DFT results

When cubic BaFeO3 [Pm-3m] is calculated with PBEsol, the cell volume is 58.68 Å³ and the number of atoms in the cell is 5. We ran r2SCAN on tetragonal Mn3AsH [No. 123] and found that its volume of the conventional unit cell is 58.30 Å³, its number of formula units Z is 1 and its volume per atom is 11.66 Å³. When orthorhombic Y2Au2Ga [No. 65] is calculated with r2SCAN, the unit-cell volume is 222.0 Å³ and the number of atoms in the cell is 10. We ran MACE-MPA-0 (machine-learned potential) on C49 HfSi2 [Cmcm] and found that its conventional cell volume is 193.4 Å³ and its number of formula units Z is 4. When BaSrZnAs2 [Cmc21] is calculated with r2SCAN, the unit cell volume is 577.7 Å³, the number of formula units Z is 4 and the volume per atom is 28.88 Å³. We ran PBEsol on MgLa2TiO6 [R-3] and found that its volume of the conventional unit cell (hexagonal axes) is 358.7 Å³, its number of formula units Z is 3 and its volume per atom is 11.96 Å³. We ran PBEsol on cubic Ni2In [No. 227] and found that its cell volume is 322.5 Å³ and its number of atoms in the cell is 24. We ran r²SCAN+U on orthorhombic LiSr3LaFeO8 [No. 38] and found that its volume of the unit cell is 366.5 Å³, its number of atoms in the cell is 28 and its volume per atom is 13.09 Å³. We ran HISS on cubic Hf4Ni7PdSn4 [No. 215] and found that its volume of the conventional unit cell is 244.5 Å³ and its number of formula units Z is 1. We ran r²SCAN+rVV10 on tetragonal Ni2Sb2Se5 [No. 139] and found that its volume of the conventional unit cell (Z = 2) is 385.9 Å³ and its volume per atom is 21.44 Å³. When trigonal Ga4Al4P5As3 [No. 156] is calculated with PET-OMat-S (machine-learned potential), the volume of the unit cell is 350.3 Å³ and the number of atoms in the cell is 16. When PbThOS2 [P4/nmm] is calculated with r²SCAN+rVV10, the conventional cell volume is 210.0 Å³ and the number of atoms in the cell is 10.